Computed values

Formula & Space group & System & Method & Result \\
\hline
MgS$_4$TeZn$_4$(11$\bar{2}$0) slab & R3m & d$_{slab}$ = 5.9 Å & HSE06 & surface formation energy 0.38 J/m^2 \\
Cs4Ge(P2Se6)2 & Pca21 & - & rev-vdW-DF2 & formation energy from the elements -0.56 eV/atom \\
palladium vanadium sulfide Pd$_3$V$_2$S$_8$ & P$\bar{3}$m1 & for T = 300 K & r2SCAN+rVV10 & phonon frequency below which 50% of the heat is carried for a grain size of 100 nm 37 cm-1; phonon frequency below which 90% of the heat is carried for a grain size of 100 nm 157 cm-1 \\
calcium magnesium neptunium oxide CaMg$_2$NpO$_6$ & R3 & - & r2SCAN & E(VB) − E(VB−1) in the spin channel of the valence-band maximum 0.76 eV; energy spacing ΔE between the α- and β-spin valence-band tops 0.70 eV \\
lanthanum gold gallium oxide LaAu$_2$GaO$_4$ & C2/m & - & SevenNet-l3i5 (machine-learned potential) & compression modulus 100 GPa \\
zirconium cobalt copper phosphide Zr$_4$CoCuP$_2$ & Pm & - & r2SCAN & avg. Bader charge (Zr) 1.46 e; avg. Bader charge (Co) -1.34 e; avg. Bader charge (Cu) -1.17 e; avg. Bader charge (P) -1.68 e \\
Y-Ru-Ga compound Y$_2$Ru$_3$Ga$_5$ & Ibam & - & r2SCAN & number of 4p electrons per gallium atom in filled states 2.1; mean energy of the filled gallium 4p states measured from the Fermi level -2.97 eV \\
KLuO$_7$P$_2$ & P2$_1$/c & - & r2SCAN & square root of the a-axis mean-square displacement of K at 298 K 0.167 angstrom; RMS atomic displacement (K, b axis, 298 K) 0.209 angstrom; rms displacement of K along c at 298 K 0.157 angstrom; square root of the a-axis mean-square displacement of Lu at 298 K 0.087 angstrom; RMS atomic displacement (Lu, b axis, 298 K) 0.075 angstrom; rms displacement of Lu along c at 298 K 0.088 angstrom \\